Simulation summary

Compound  Space group  Functional  Optical absorption edge at 1 μm⁻¹ (direct transitions only) [eV]  Computed absorption onset relative to the band gap [eV]  Optical absorption edge at 10 μm⁻¹ (direct transitions only) [eV]  Coefficient of direct absorption for 589 nm light [per μm]  Ideal solar cell efficiency for a 0.5 μm thick absorber with direct absorption only [%]
MoAlO₃  P2₁/m  r2SCAN+U shifted to the HSE06 gap  3.46  0.42  3.84  0.00  1.8
C₂₃H₃₂N₄  P1  r2SCAN+rVV10 shifted to the HSE06 gap  3.27  0.03  3.88  0.00  2.1
C₁₄H₁₄O₄  P-1  r2SCAN+rVV10 shifted to the HSE06 gap  3.56  0.08  3.64  0.00  1.0
C₁₇H₁₈O₅  C2  r2SCAN+rVV10 shifted to the HSE06 gap  3.70  0.01  3.70  0.00  0.5
CuK₆F₁₂  R-3  r2SCAN shifted to the HSE06 gap  3.75  0.73  5.00  0.00  0.9
YCl₄  C2/m  r2SCAN+rVV10 shifted to the HSE06 gap  4.59  0.08  6.09  0.00  0.0
Mo₂Si₄O₂₃P₄  P-1  r2SCAN+U shifted to the HSE06 gap  3.51  0.13  5.04  0.00  0.6
ScRbO₂  P6₃/mmc  r2SCAN shifted to the HSE06 gap  5.57  0.48  5.85  0.00  0.0
C₁₂H₁₂N₂O₂  C2/c  r2SCAN+rVV10 shifted to the HSE06 gap  3.68  0.05  3.71  0.00  0.6
PtB₂S₄O₁₆  P-1  r2SCAN+rVV10 shifted to the HSE06 gap  6.34  1.86  6.63  0.00  0.0
CuInF5  C2/c  r2SCAN shifted to the HSE06 gap  4.96  0.12  5.94  0.00  0.0
Tl3YCl6  C2  r2SCAN+rVV10 shifted to the HSE06 gap  4.73  0.11  4.95  0.00  0.0
CaUNbO6  P-31c  r2SCAN+U shifted to the HSE06 gap  4.88  1.52  5.08  0.00  0.3
LaZnF5  C2/c  r2SCAN shifted to the HSE06 gap  8.07  0.51  9.18  0.00  0.0
Cd₃Se₂O₆Cl₂  C2/m  r2SCAN shifted to the HSE06 gap  4.59  0.17  5.36  0.00  0.0
NbBiBa₂O₆  R-3  r2SCAN shifted to the HSE06 gap + spin-orbit coupling  2.83  0.03  3.40  0.00  6.3
rhombohedral lanthanum nickel manganese oxide  R-3  r2SCAN+U shifted to the HSE06 gap  3.35  0.64  3.39  0.00  1.5
GaTlSiO₄  P6₃  r2SCAN shifted to the HSE06 gap  5.39  0.02  5.47  0.00  0.0
ZnCuTl₂F₆  I4/mmm  r2SCAN shifted to the HSE06 gap  3.63  0.00  4.70  0.00  0.7
Cs4GeSiS6  Cm  r2SCAN+rVV10 shifted to the HSE06 gap  3.89  0.22  4.54  0.00  0.2
Ac₃YRb₄O₈  R-3m  r2SCAN shifted to the HSE06 gap + spin-orbit coupling  4.46  0.54  5.20  0.00  0.0
Sr₂OI₂  Ibam  r2SCAN+rVV10 shifted to the HSE06 gap  4.69  0.35  5.46  0.00  0.0
Li₂CsSeBr  I4mm  r2SCAN+rVV10 shifted to the HSE06 gap  4.30  0.08  4.92  0.00  0.0
FrYS2  R-3m  r2SCAN+rVV10 shifted to the HSE06 gap  3.51  0.49  3.72  0.00  1.0